DFT (r2SCAN) run on monoclinic CaSn(CO3)2 in No. 14 finished: unit-cell volume = 1017 Å³, number of atoms in the cell = 80
DFT (PBEsol) run on hexagonal Ca2SiO4 in No. 186 finished: unit-cell volume (14 atoms) = 191.6 Å³
DFT (r2SCAN) run on orthorhombic Cu6AlSi in No. 25 finished: unit-cell volume = 94.56 Å³, number of atoms in the cell = 8
r²SCAN+rVV10 run on K2MgSnI6 in R3 finished: unit-cell volume (hexagonal axes) = 1219 Å³, number of atoms in the cell = 30